DFT results

According to r2SCAN+rVV10, Rb3HfSbS2 in Cm has a ρ of 4.30 g/cm^3 and a cohesive energy of 3.73 eV/atom.
At the r2SCAN meta-GGA level, AgCN in #160 shows a ρ of 4.07 g/cm^3, a decomposition energy ΔE_d (compound minus competing phases) of 475 meV per atom and a cohesive energy of 4.62 eV/atom. Experiment gives it a density of 3950 kg/m³ (298 K).
According to DFT (PBEsol), W3Nb in #221 has a ρ of 16.22 g/cm^3, a mean nearest-neighbour distance of 2.857 Å, a lattice parameter along the a axis of 4.040 Å and a mean distance d_avg of the 12 nearest atoms from the W site of 2.857 Å.
At the r2SCAN+rVV10 level, MnBr2 in Pnnm shows a ρ of 4.62 g/cm^3 and a cohesive energy of 3.33 eV/atom. When MnBr2 (P-3m1) is measured, the cohesive energy is 3.09 eV per atom (heats of formation). When MnBr2 (hexagonal, P-3m1) is measured, the density is 4.39 g/cm³.
At the r2SCAN meta-GGA level, KIBr2 in #205 shows a ρ of 3.55 g/cm^3 and a cohesive energy of 2.24 eV/atom.
At the r2SCAN meta-GGA level, CsK2P in P63mc shows a ρ of 2.60 g/cm^3, a decomposition energy ΔE_d (compound minus competing phases) of 20 meV per atom and a cohesive energy of 1.76 eV/atom.
At the r2SCAN meta-GGA level, Hf2Si in I4/mcm shows a ρ of 11.51 g/cm^3, a decomposition energy ΔE_d (compound minus competing phases) of -75 meV per atom, a cohesive energy of 6.59 eV/atom and a density of states at the Fermi level of 0.38 per eV per atom. In the lab, it shows a density of 11.685 g/cm³ (X-ray).
According to r2SCAN meta-GGA, Cu2Ag3F7 in #65 has a ρ of 6.38 g/cm^3 and a cohesive energy of 3.35 eV/atom.
According to DFT (PBE), Li10Si2As in #166 has a ρ of 1.75 g/cm^3, a decomposition energy ΔE_d (compound minus competing phases) of 17 meV per atom, a cohesive energy of 2.54 eV/atom and a density of states at the Fermi level of 0.16 per eV per atom.
According to r2SCAN+rVV10, Ga27CsGe25Te26 in #1 (spin polarisation off) has a ρ of 5.00 g/cm^3 and a cohesive energy of 3.44 eV/atom.
According to r2SCAN meta-GGA, HfKIO6 in #149 has a ρ of 5.01 g/cm^3 and a cohesive energy of 4.60 eV/atom.
At the r2SCAN+U level, MnGa4O8 in C2/m shows a ρ of 5.43 g/cm^3 and a decomposition energy ΔE_d (compound minus competing phases) of 4 meV per atom.
At the r2SCAN meta-GGA level, NiKRbP2 in #63 shows a ρ of 3.23 g/cm^3, a decomposition energy ΔE_d (compound minus competing phases) of -12 meV per atom and a cohesive energy of 3.19 eV/atom.
At the r2SCAN+rVV10 level, AuCs2F in #166 shows a ρ of 5.89 g/cm^3, a decomposition energy ΔE_d (compound minus competing phases) of 82 meV per atom and a cohesive energy of 3.10 eV/atom.
According to r2SCAN+D4, SiPNH6 in #2 has a ρ of 1.24 g/cm^3.
According to r2SCAN meta-GGA, ScSr2O4 in #139 has a ρ of 4.49 g/cm^3, a decomposition energy ΔE_d (compound minus competing phases) of 109 meV per atom, a cohesive energy of 5.72 eV/atom and a density of states at the Fermi level of 0.59 per eV per atom.
According to r2SCAN meta-GGA, CuK5Sb2 in #194 has a ρ of 2.69 g/cm^3, a decomposition energy ΔE_d (compound minus competing phases) of 6 meV per atom and a cohesive energy of 2.14 eV/atom.
At the r2SCAN+rVV10 level, Gd4N2Se2S in #12 shows a ρ of 6.92 g/cm^3, a decomposition energy ΔE_d (compound minus competing phases) of -13 meV per atom and a cohesive energy of 6.04 eV/atom.
According to DFT (PBE), Ca5As3 in I4/mcm has a ρ of 3.27 g/cm^3, a decomposition energy ΔE_d (compound minus competing phases) of 50 meV per atom, a cohesive energy of 3.37 eV/atom and a density of states at the Fermi level of 0.06 per eV per atom. As measured, Ca5As3 (Mn5Si3 type, P63/mcm) has a density of 3.42 g/cm³ (X-ray density, X-ray diffraction).
At the r2SCAN meta-GGA level, Ba2Hg2O3I2 in P-1 shows a ρ of 6.49 g/cm^3, a decomposition energy ΔE_d (compound minus competing phases) of 30 meV per atom and a cohesive energy of 3.42 eV/atom.
According to r2SCAN+D4, Se2Cl2 in #14 has a ρ of 3.19 g/cm^3 and a decomposition energy ΔE_d (compound minus competing phases) of 34 meV per atom.
At the r2SCAN meta-GGA level, IrLiSi4 in #140 shows a ρ of 6.19 g/cm^3, a cohesive energy of 4.90 eV/atom and a density of states at the Fermi level of 0.064 per eV per atom.
According to r2SCAN+U, Ca3ZnCr8O16 in P-4m2 has a ρ of 4.47 g/cm^3.
According to r2SCAN+U, CrLiO2 in #36 has a ρ of 4.23 g/cm^3 and a decomposition energy ΔE_d (compound minus competing phases) of 33 meV per atom.
According to r2SCAN meta-GGA, GeO2 in I41/amd has a ρ of 5.60 g/cm^3, a decomposition energy ΔE_d (compound minus competing phases) of 83 meV per atom and a cohesive energy of 4.92 eV/atom. Experiment gives GeO2 (phase not stated) a density of 4.25 g/cm³. Experiment gives GeO2 (tetragonal, P42/mnm) a cohesive energy of 4.9919 eV per atom (0 K).
At the r2SCAN+D4 level, MoO2(OH)2·H2O in C2 shows a ρ of 2.85 g/cm^3 and a decomposition energy ΔE_d (compound minus competing phases) of 30 meV per atom. When H2MoO4(H2O)1 (P21/c) is measured, the density is 3.124 g/cm³ (given as specific gravity).
At the DFT (PBE) level, CsLuMgTe3 in Cmcm shows a ρ of 5.18 g/cm^3, a decomposition energy ΔE_d (compound minus competing phases) of -21 meV per atom and a cohesive energy of 3.47 eV/atom.
According to r2SCAN+rVV10, Na2HgTiO4 in Amm2 has a ρ of 5.14 g/cm^3 and a cohesive energy of 4.41 eV/atom.
According to r2SCAN meta-GGA, IrTi6Ge in #200 has a ρ of 7.25 g/cm^3, a decomposition energy ΔE_d (compound minus competing phases) of 33 meV per atom, a cohesive energy of 5.41 eV/atom and a density of states at the Fermi level of 1.17 per eV per atom.
According to r2SCAN meta-GGA, Mn2B in P6222 has a ρ of 7.29 g/cm^3, a decomposition energy ΔE_d (compound minus competing phases) of 37 meV per atom, a cohesive energy of 4.49 eV/atom and a density of states at the Fermi level of 0.23 per eV per atom. Experiment gives Mn2B (CuAl2 type, I4/mcm) a density of 7.19 g/cm³ (X-ray density, X-ray diffraction).
At the r2SCAN+D4 level, As3PS6 in #1 shows a ρ of 3.07 g/cm^3 and a decomposition energy ΔE_d (compound minus competing phases) of 40 meV per atom.
According to r2SCAN meta-GGA, NiSiO3 in R-3 has a ρ of 5.14 g/cm^3, a decomposition energy ΔE_d (compound minus competing phases) of 94 meV per atom and a cohesive energy of 5.75 eV/atom.